formula & symmetry & case & method & longest distance from Sr to its first shell of neighbours [Å] & mean transverse strain [%] \\
\hline
monoclinic Sr2WAgO6 & C2/m, monoclinic & uniaxially strained by +1.2% along [001] & DFT-r2SCAN & 2.862 & -0.579 \\